First-principles data

Zr2CuGe4 [No. 63]
functional: r²SCAN
plasma energy ħω_p (r2SCAN): 3.56 eV
line resistivity at 8 nm linewidth and 300 K (square cross-section, r2SCAN): 41.5 μΩ-cm
electrical resistivity due to phonon scattering at 77 K, calculated with Ziman's formula and the r2SCAN functional: 3.70 μΩ-cm
Drude relaxation time at 300 K (r2SCAN): 13.7 fs
r2SCAN phonon-limited TCR at 300 K: 0.370 % per K
ρ_max/ρ_min over crystal directions in r2SCAN: 3.36